DFT results

We ran PET-OMAD-S (machine-learned potential) on In1 Na1 S2 (space group R-3m, #166) and found that its conventional cell volume (hexagonal axes, 12 atoms) is 249.3 Å³ and its volume per atom is 20.77 Å³.